Calculated properties

HSE06 with spin–orbit coupling gives the Al<sub>0.75</sub>Ga<sub>0.25</sub>As<sub>0.3125</sub>P<sub>0.5625</sub>Sb<sub>0.125</sub>/Ge interface, coherently strained to (110)-oriented Ge (remark: this method failed a lab check: barrier for electrons) a conduction band offset (Ge relative to Al<sub>0.75</sub>Ga<sub>0.25</sub>As<sub>0.3125</sub>P<sub>0.5625</sub>Sb<sub>0.125</sub>) of 0.038 eV.